DFT results

formula	space group	system	functional	remark	result
MnRuP	P2<sub>1</sub>/c, No. 14	-	r2SCAN meta-GGA	-	Mn 3d orbital occupancy per atom 5.7; centroid of the occupied Mn 3d PDOS (E<sub>F</sub> = 0) -2.66 eV; Ru 4d orbital occupancy per atom 7.3; centroid of the occupied Ru 4d PDOS (E<sub>F</sub> = 0) -2.78 eV; P 3p orbital occupancy per atom 3.6; centroid of the occupied P 3p PDOS (E<sub>F</sub> = 0) -5.57 eV
Hf<sub>4</sub>MnIn	C2/c, No. 15	-	r2SCAN meta-GGA	-	computed band gap including spin-orbit coupling 0.00 eV
ZrTa3C4	I4/mmm	neutral Zr-on-Ta antisite (site 2 of 2), 40-atom cell, from the pure elements	WC	doubtful: it includes the strain energy of another functional's geometry	energy of formation -0.8 eV
orthorhombic Na<sub>2</sub>S<sub>5</sub>(110) contacted by cubic PtSn<sub>2</sub>(110)	-	-	r2SCAN+rVV10 with HSE06 band edges	this method failed a lab check: a barrier's change between two metals on one substrate	barrier height Φ<sub>Bn</sub> 1.28 eV; barrier height Φ<sub>Bp</sub> 1.50 eV
HfTi<sub>2</sub>TaN<sub>4</sub>	P-3m1, No. 164	-	r2SCAN meta-GGA	-	bulk elastic modulus 302 GPa
Ga2B3P5	Imm2	-	r2SCAN meta-GGA	-	bulk elastic modulus 125 GPa
HgGeS	P3m1, No. 156	-	r2SCAN+rVV10	-	E<sub>hull</sub> 83 meV/atom; cohesive energy (E<sub>coh</sub>) 2.74 eV per atom; density ρ 6.76 g/cm^3; formation enthalpy with spin-orbit coupling -0.095 eV per atom
Hf<sub>2</sub>Ni<sub>2</sub>Ga	P4/mbm, No. 127	-	r2SCAN meta-GGA	-	imaginary part of the interband dielectric function at 0.5 eV 46; imaginary part of the interband dielectric function at 0.75 eV 39; imaginary part of the interband dielectric function at 1 eV 31; imaginary part of the interband dielectric function at 1.25 eV 33; imaginary part of the interband dielectric function at 1.5 eV 32; imaginary part of the interband dielectric function at 2 eV 19
Ti<sub>6</sub>O<sub>2</sub>N	P-31m, No. 162	-	r2SCAN meta-GGA	-	formation energy -1.8 eV per atom
Hf(SeO3)2	R-3	-	a fit to the RPA's screening (on r2SCAN's bands)	-	inverse screening length 1.32 Å⁻¹
PdAu2Sn2	C2/c	-	r2SCAN meta-GGA	-	atomic volume 20 Å^3/atom
C15 LaRh<sub>2</sub>	Fd-3m, No. 227	-	HSE06 hybrid DFT	-	formation energy -0.8 eV per atom
Sr2Pt3Al9	C2/c	-	r2SCAN meta-GGA	-	ρ × λ (worst axis) 76.1 ×10⁻¹⁶ Ω m²
Ba2NpTiS6	Fm-3m	-	r2SCAN+rVV10	-	conduction-band density-of-states effective mass 1.5 m₀; N<sub>C</sub> (300 K) 4.7e+19 per cm³; splitting between the lowest CB and the next like-spin CB 0.00 eV; exchange splitting between the conduction band minima of the two spin channels 0.20 eV; effective hole mass 0.91 m₀; valence band DOS mass 0.52 m₀
YRhCu<sub>4</sub>	Cmmm, No. 65	-	r2SCAN meta-GGA	-	imaginary part of the interband dielectric function at 3 eV 9.9; imaginary part of the interband dielectric function at 5 eV 5.6
HfTa5C6	C2/m	-	r2SCAN meta-GGA	-	ρ × λ (worst axis) 10.2 ×10⁻¹⁶ Ω m²
Ba<sub>3</sub>Al<sub>3</sub>N<sub>5</sub>	P-1, No. 2	-	r2SCAN meta-GGA	-	density ρ 5.24 g/cm^3; ΔE vs. competing phases 42 meV/atom; cohesive energy (E<sub>coh</sub>) 4.89 eV per atom
BaAg2SiTe3Se	Cm	-	r2SCAN+rVV10 and r2SCAN	-	frequency of the most intense IR-active phonon 400 cm⁻¹; integrated molar absorption coefficient of the strongest IR band 320 km/mol; sum of infrared (IR) band intensities 1302 km/mol; maximum polar-mode LO frequency ω<sub>LO</sub> 411 cm⁻¹
Li<sub>2</sub>ZnAt<sub>4</sub>	I-42m, No. 121	-	r2SCAN+rVV10	-	conduction-band density-of-states effective mass 0.26 m₀; N<sub>C</sub> (300 K) 3.4e+18 per cm³; splitting between the lowest and second-lowest conduction bands 1.32 eV; effective hole mass 1.3 m₀; valence band DOS mass 2.7 m₀; valence-band effective DOS at 300 K 1.1e+20 per cm³
CaCoN	P4/mmm, No. 123	-	r2SCAN+U and PBEsol+U	-	static relative permittivity 20
Pd<sub>2</sub>NiSn	P4/mmm, No. 123	-	r2SCAN meta-GGA	-	atomic volume 15 Å^3/atom
Hf<sub>4</sub>Ni<sub>15</sub>Sn	P4/mmm, No. 123	-	r2SCAN meta-GGA	-	Hf 5d orbital occupancy per atom 3.3; centroid of the occupied Hf 5d PDOS (E<sub>F</sub> = 0) -3.55 eV; Ni 3d orbital occupancy per atom 8.9; centroid of the occupied Ni 3d PDOS (E<sub>F</sub> = 0) -2.30 eV; Sn 5s orbital occupancy per atom 1.5; centroid of the occupied Sn 5s PDOS (E<sub>F</sub> = 0) -8.86 eV
cubic LaAlO3	Pm-3m	-2% biaxial strain in the (001) plane	SevenNet-0 (machine-learned potential)	-	energy difference ΔE with respect to the unstrained lattice 9.812 meV/atom; avg. in-plane stress (+ = tension) -7.351 GPa
Ta<sub>3</sub>V<sub>3</sub>N<sub>10</sub>	Amm2, No. 38	+0.5% biaxial strain in the (001) plane	DFT (PBEsol)	-	harmonic average of the effective mass of holes over crystal directions 0.397 m₀; energy difference ΔE with respect to the unstrained lattice 0.547 meV/atom; avg. in-plane stress (+ = tension) 1.695 GPa
BaGa4O7	Pmn21	Si on Ga's site, site 4b at 0.12 0.68 0.5, in the growth that favours it most	r2SCAN with HSE06 band edges	-	E<sub>form</sub> at the VBM (q = +1) -3.59 eV; E<sub>form</sub> at the VBM (q = 0) 0.96 eV; E<sub>form</sub> at the VBM (q = -1) 5.97 eV
Ti<sub>3</sub>Co<sub>5</sub>	P4/mmm, No. 123	-	PET-OMat-S (machine-learned potential)	without LO-TO splitting	maximum zone-center phonon frequency (no LO-TO splitting) 287 cm⁻¹
SrAu2SiSe4	I222	-	r2SCAN+rVV10 shifted to the HSE06 gap	-	computed absorption onset relative to the band gap 1.22 eV; direct absorption edge (α = 10 μm⁻¹) 3.00 eV; absorption coefficient at 589 nm from direct transitions 0.35 per μm; ideal solar cell efficiency for a 0.5 μm thick absorber with direct absorption only 9.0 %
Sc<sub>3</sub>PdO	I4/mcm, No. 140	(100) surface plane, 9.0 Å film	SevenNet-l3i5 (machine-learned potential)	-	surface energy σ 0.9 J/m^2
ZnSb2O6	P42/mnm	temperature: 300	HSE06 hybrid DFT	-	largest eigenvalue of the κ<sub>l</sub> tensor at 300 K (HSE06 + BTE) 20.11 W/m·K; mean phonon thermal conductivity κ<sub>ph</sub> at 300 K for isotopically pure material (Boltzmann transport, HSE06) 20.46 W/m·K; 4ph share of the total scattering rate of heat-carrying phonons at 300 K (HSE06 phonon BTE) 5.4 %; κ-weighted median phonon MFP (HSE06, BTE, 300 K) 72.2 nm; a-axis lattice thermal conductivity at 300 K (BTE, HSE06) 19.80 W/m·K; b-axis lattice thermal conductivity at 300 K (HSE06, phonon BTE) 19.80 W/m·K
LaRh<sub>2</sub>Bi<sub>2</sub>	P2<sub>1</sub>/m, No. 11	-	r2SCAN meta-GGA	-	density of states at the Fermi energy including spin-orbit interaction 0.64 per eV per atom
tantalum nitride (TaN)	I4<sub>1</sub>md, No. 109	(110) surface plane, 17.4 Å film	r2SCAN meta-GGA	-	surface energy σ 3.2 J/m^2
Ca<sub>2</sub>Ag<sub>3</sub>InGa<sub>4</sub>	P-4m2, No. 115	-	r2SCAN meta-GGA	-	G-modulus 21.3 GPa; elastic modulus (E) 57.7 GPa; lateral contraction ratio ν 0.35; density ρ 6.28 g/cm^3; modulus of hydrostatic compression 64.2 GPa; A^U 0.16